Simulation summary

crystal	space group	system	theory	remark	result
Sr(ClO4)2·4H2O	P-1	holes	r²SCAN+SOC	The holes are so heavy that they may hop rather than move in bands, which the calculation assumes	Seebeck coefficient S at T = 900 K and doping concentration 1e+18 cm⁻³ 881 μV/K; Seebeck coefficient S at T = 900 K and doping concentration 1e+19 cm⁻³ 682 μV/K; Seebeck coefficient S at T = 900 K and doping concentration 1e+20 cm⁻³ 484 μV/K; Seebeck coefficient S at T = 900 K and doping concentration 1e+21 cm⁻³ 287 μV/K
Zr4NiGe	P4/mcc	-	r2SCAN meta-GGA	-	number of electrons in occupied 4p states per Ge atom 3.0; DOS-weighted average of E − EF over occupied Ge 4p states -2.89 eV
monoclinic Mg5Pd2In5 intermetallic	C2/m	-	r2SCAN meta-GGA	-	CIE 1976 lightness 90; a* value 0.00; CIELAB b* 2; CIELAB chroma 2
4H-ZnS	P63mc	S on Zn's site, site 2b at 1/3 2/3 0.25	HSE06 hybrid DFT	-	ε(2+/1+) − Ev 0.23 eV; Ec − ε(2+/1+) 3.17 eV; ε(1+/0) − Ev 0.72 eV; Ec − ε(1+/0) 2.69 eV; ε(0/1-) − Ev 2.02 eV; Ec − ε(0/1-) 1.38 eV